First-principles data

crystal  symmetry  method  result  measured
β-MgMoO4  C2/m  r2SCAN with independent particles and HSE06's gap  V-number 32.3; spread of the absorption onset energy E_onset between polarisations 0.21 eV; IPA optical dielectric constant 3.66; theoretical maximum solar cell efficiency for a film 500 nm thick 0.0 %; absorption coefficient at 589 nm 0.00 per μm  -
rocksalt magnesium sulfide  -  an independent-particle absorption spectrum (r2SCAN+rVV10, shifted to G0W0's gap)  V-number 31.1; IPA birefringence Δn(0) in the static limit 0.000; spread of the absorption onset energy E_onset between polarisations 0.00 eV; zero-frequency IPA refractive index n(0) 2.16; IPA optical dielectric constant 4.68; calculated absorption onset relative to the band gap 0.96 eV  refractive index = 2.271 (B1, at 589 nm), electronic permittivity = 5.1 (rock salt)